{"compound": "SnNaCl3", "space_group": "No. 6", "method": "HSE", "cell volume (5 atoms) [Å³]": 167.9}